Within r²SCAN+U+rVV10, TlMgMnCl5 (C2/c) is found to have an effective mass m$_{n}$* for electrons 8° away from [101] of 1.0 m_0, an effective mass m$_{n}$* for electrons 12° away from [10−1] of 2.1 m_0 and an effective mass of electrons along the crystallographic b axis of 5.8 m_0.

Cs2TlCa2Cl7 (I4/mmm) was studied in r²SCAN+rVV10, where its electron mass m* in the basal (ab) plane equals 0.86 m_0 and its c-axis electron effective mass equals 1.9 m_0.

LiTlPuCl$_{6}$ (P-31c) was studied in r²SCAN+rVV10, where its electron mass m* in the basal (ab) plane equals 20 m_0 and its c-axis electron effective mass equals 26 m_0.

Within r2SCAN, K$_{2}$Ca$_{3}$Si$_{3}$O$_{10}$ (C2/c) is found to have an electron effective mass in a direction tilted 3 degrees from the a axis of 0.45 m_0, an effective mass of electrons along the crystallographic b axis of 0.47 m_0 and an effective electron mass at 3° to the ab-plane normal of 0.49 m_0.

CsAg$_{2}$SbSe$_{4}$ (I222) was studied in r²SCAN+rVV10, where its m$_{e}$* along a equals 0.65 m_0, its c-axis electron effective mass equals 0.69 m_0 and its effective mass of electrons along the crystallographic b axis equals 0.87 m_0.

AlAsS$_{3}$ (C2/m) was studied in r²SCAN+rVV10, where its effective mass of electrons along the crystallographic b axis equals 0.16 m_0, its m$_{e}$* along [101] equals 2.5 m_0 and its effective mass m$_{n}$* for electrons 7° away from [10−1] equals 4.1 m_0.

Within r²SCAN+rVV10, Ba$_{3}$Sr$_{3}$As$_{2}$P$_{4}$ (P-62m) is found to have an electron mass m* in the basal (ab) plane of 0.79 m_0 and a c-axis electron effective mass of 0.14 m_0.

Within r²SCAN+rVV10, C$_{10}$H$_{8}$Cl$_{2}$N$_{2}$OPb (C2) is found to have an effective mass m$_{n}$* for electrons 10° away from [10−1] of 4.0 m_0, an effective mass of electrons along the crystallographic b axis of 8.8 m_0 and an effective mass m$_{n}$* for electrons 14° away from [101] of 20 m_0.

SrCuTeO$_{6}$ (P312) was studied in r2SCAN, where its electron mass m* in the basal (ab) plane equals 5.8 m_0 and its c-axis electron effective mass equals 20 m_0.

RbBiCu$_{2}$Cl$_{6}$ (R-3) was studied in r²SCAN+rVV10, where its electron mass m* in the basal (ab) plane equals 0.62 m_0 and its c-axis electron effective mass equals 3.4 m_0.

Within r²SCAN+rVV10, RbNaCeS$_{3}$ (P2$_{1}$/m) is found to have an effective mass of electrons along the crystallographic b axis of 21 m_0.

Within r²SCAN+U, Co$_{2}$(SeO$_{3}$)F$_{2}$ (Pnma) is found to have a m$_{e}$* along a of 8.1 m_0.